| crystal | symmetry | functional | interband ε2 at 0.5 eV | interband ε2 at 0.75 eV | interband ε2 at 1 eV | interband ε2 at 1.25 eV | interband ε2 at 1.5 eV | interband ε2 at 2 eV |
|---|---|---|---|---|---|---|---|---|
| Ti3IrAl2N | Fd-3m | r²SCAN | 93 | 54 | 39 | 27 | 23 | 17 |